| Formula | Space group | Case | Functional | Calculated bandgap [eV] |
|---|---|---|---|---|
| monoclinic SnWPt2S4Se4 | C2/m | - | HSEsol | 0.0 |
| VWS4 | Amm2 | - | BEEF-vdW | 0.0 |
| trigonal SrBeSbH | P3m1 | at the lattice parameters of CaBeSbH | LAK | 1.7 |
| monoclinic Na2CePaTe4 | P2/m | - | HSE06 hybrid DFT | 0.0 |
| MgAu6In | Amm2 | - | r2SCAN meta-GGA | 0.0 |
| rhombohedral MgHg4S2Se3 | R3m | - | BLYP | 0.0 |
| rhombohedral BaZn(CO3)2 | R-3 | - | r2SCANh | 5.6 |
| tetragonal LiMg2CoMn2O8 | P43212 | - | r2SCAN+U | 2.2 |
| trigonal Ba2SrAl2SnO9 | P-3m1 | biaxial ε∥ = +2.25%, (0001) plane | DFT (PBEsol) | 0.0 |
| tetragonal La2Pd2O5 | P42/m | - | HSE06 hybrid DFT | 2.9 |
| triclinic Cu5O4(PO4)2 | P-1 | - | HSE06 hybrid DFT | 1.7 |
| Ba3Sc2O7 | I4/mmm | - | DFT (PBEsol) | 0.0 |
| orthorhombic LaPd5 | Cmmm | - | r2SCAN meta-GGA | 0.0 |
| orthorhombic KSr2OsO5 | Immm | - | HSE06 hybrid DFT | 2.6 |
| tetragonal SrY2F8 | P4/mmm | - | HSE06 hybrid DFT | 8.9 |
| orthorhombic VFeCoNi | Pmmm | - | DFT-LDA | 0.0 |